## CaReN3 (C2/c)
r²SCAN results
effective electron mass at 11° to the c direction: 1.4 m0
electron effective mass at 11° from the normal to the bc plane: 3.6 m0
effective electron mass in the b direction: 4.3 m0